Calculated properties

P-6m2 MoC(10-10) on R-3m RbErO2(0001) / r2SCAN+rVV10 / d_min (film–substrate) 3.35 Å / interfacial dipole shift 3.97 eV
Sc₂Se₂Te [Immm] / HSE06 + spin-orbit coupling / Seebeck coefficient at zero doping and 600 K with 1/τ(E) ∝ DOS(E) 885 μV K⁻¹ / Seebeck coefficient at zero doping and 900 K with 1/τ(E) ∝ DOS(E) 575 μV K⁻¹
Ho₂S₄Zn [Pnma], at T = 600 K / r2SCAN / cubic-to-harmonic force ratio in percent at classical thermal displacements 28 / four-phonon scattering as a percentage of all scattering of heat-carrying phonons 15 / percent of lattice heat conduction due to interband phonon tunneling 11
Hf3Au4Sn4 [I-42m] / r2SCAN + spin-orbit coupling / VB spin splitting 8 meV / linear-in-k valence-band spin-splitting parameter 0.36 eV Å / conduction-band spin splitting 11 meV / spin-splitting coefficient α_CB 0.19 eV Å
Cr3Si-type Nb₃Sb, (111) slab / r2SCAN / work function φ 3.8 eV
UMnO4 [Imma] / HSE06 / theoretical E_LUMO − E_HOMO 1.079 eV / largest local spin magnetic moment μ_spin 4.447 μ_B
ordered Cs₁.₅Rb₀.₅CoBr₄ [P3̄m1] / HSE06 / largest sphere-integrated Co moment magnitude 2.60 μ_B
CoRu2Au [P4/mmm] / PBEsol / enthalpy of formation 0.3 eV atom⁻¹
C₁₀H₁₆ClN₂S₄Sb [P1̄] / r2SCAN / r2SCAN band gap without spin-orbit coupling 2.93 eV
In₂O₈SnTe [Cmmm] / r2SCAN / electron effective mass m_n* (density of states) 0.23 m_e / effective density of states in the conduction band at room temperature 2.8e+18 per cm³ / CB1–CB2 separation 4.03 eV / hole effective mass 1.8 m_e / hole DOS effective mass 1.7 m_e / 300 K effective density of valence-band states N_V 5.7e+19 per cm³
PuPt5 [P6/mmm] / r2SCAN / plasma frequency 4.44 eV / square root of the mean-square Fermi velocity 4.14 ×10⁵ m/s / lowest plasma frequency ω_p 3.56 eV / maximum plasma frequency 5.82 eV
Rb3RuCl7 [P4/mbm] / r2SCAN+rVV10 / average Bader charge of Rb 0.88 e / average Bader charge of Ru 1.43 e / average Bader charge of Cl -0.58 e